Computed values

Formula & Symmetry & Theory & Result \\
\hline
tetragonal VW$_{2}$ & I4/mmm, No. 139 & r²SCAN+SOC & volume of the conventional unit cell (6 atoms) 89.53 Å³; volume per atom 14.92 Å³ \\
cubic LuOsGa$_{3}$ & Pm-3m, No. 221 & r2SCAN & volume of the conventional unit cell 253.2 Å³; number of atoms in the cell 15 \\
12H-Na$_{2}$Ba$_{6}$Mn$_{2}$Ru$_{2}$O$_{17}$ & - & r²SCAN+U & volume of the conventional unit cell (Z = 2) 871.2 Å³; volume per atom 15.02 Å³ \\
tetragonal Hf$_{5}$MoCo$_{4}$ & P4/mmm, No. 123 & CHGNet 0.3.0 (machine-learned potential) & volume of the conventional unit cell 162.7 Å³; number of formula units Z 1 \\
cubic MgBe$_{3}$Se$_{4}$ & P-43m, No. 215 & GFN1-xTB (tight binding) & volume of the conventional unit cell (8 atoms) 149.0 Å³ \\
tetragonal Zr$_{2}$Si$_{3}$C$_{5}$ & I-4m2, No. 119 & MACE-MPA-0 (machine-learned potential) & volume of the conventional unit cell (Z = 2) 252.8 Å³; volume per atom 12.64 Å³ \\
monoclinic ZnSb$_{2}$F$_{8}$ & C2/m, No. 12 & HSE06+D3 & volume of the conventional unit cell (Z = 2) 317.0 Å³ \\
orthorhombic Li$_{5}$Ca$_{7}$Sn$_{11}$ & Cmcm, No. 63 & r2SCAN & volume of the conventional unit cell 2519 Å³; number of formula units Z 4 \\
hexagonal Hf$_{2}$PbB & P6$_{3}$/mmc, No. 194 & r2SCAN & volume of the conventional unit cell (Z = 2) 153.7 Å³ \\
rocksalt LiBr & - & PBEsol & volume of the conventional unit cell 158.3 Å³; number of formula units Z 4 \\
Al & - & PBE & volume of the conventional unit cell (4 atoms) 65.80 Å³ \\
tetragonal YPd$_{2}$Ge$_{2}$ & I4/mmm, No. 139 & PBEsol & volume of the conventional unit cell (10 atoms) 178.1 Å³; volume per atom 17.81 Å³ \\
orthorhombic Cd$_{2}$HgSeTe$_{2}$ & Imm2, No. 44 & PET-MAD-S 1.6 (machine-learned potential) & volume of the conventional unit cell (12 atoms) 398.9 Å³; volume per atom 33.24 Å³ \\
TiCu3 & Fm-3m & HSE06 & volume of the conventional unit cell 206.5 Å³; number of atoms in the cell 16 \\
orthorhombic In$_{3}$AlSb$_{2}$As$_{2}$ & Pmm2, No. 25 & AM05 & volume of the conventional unit cell (8 atoms) 242.7 Å³ \\
monoclinic TiOF & P2$_{1}$/m, No. 11 & r²SCAN+rVV10 & volume of the conventional unit cell (Z = 4) 135.4 Å³; volume per atom 11.28 Å³ \\
rhombohedral PbTiO$_{3}$ & R3m, No. 160 & MACE-MPA-0 (machine-learned potential) & volume of the conventional unit cell (hexagonal axes) 195.3 Å³; number of atoms in the cell 15 \\
Fe2Co2Ge & R-3m & r2SCAN & volume of the conventional unit cell (hexagonal axes) 174.3 Å³; number of formula units Z 3; volume per atom 11.62 Å³ \\
monoclinic C$_{4}$H$_{14}$Cl$_{4}$CuN$_{2}$ & P2$_{1}$/c, No. 14 & r²SCAN+rVV10 & volume of the conventional unit cell 497.5 Å³; number of atoms in the cell 50 \\
tetragonal SrY$_{2}$Te$_{8}$Se$_{2}$ & P-4m2, No. 115 & vdW-DF3-opt2 & volume of the conventional unit cell 392.1 Å³; number of formula units Z 1 \\
rhombohedral GaAl$_{7}$N$_{4}$As$_{4}$ & R3m, No. 160 & r2SCAN & volume of the conventional unit cell (hexagonal axes) 771.2 Å³; number of atoms in the cell 48; volume per atom 16.07 Å³ \\
hexagonal Co$_{12}$Cu$_{3}$Pd & P-6m2, No. 187 & PBEsol & volume of the conventional unit cell 173.1 Å³; number of atoms in the cell 16 \\
Cs3Cu6Ti2ReTe4Se8 & P1 & r2SCAN & volume of the conventional unit cell (24 atoms) 765.4 Å³; volume per atom 31.89 Å³ \\
Fe2Au4Pd3 & C2/m & r2SCAN & volume of the conventional unit cell 280.6 Å³; number of atoms in the cell 18; volume per atom 15.59 Å³ \\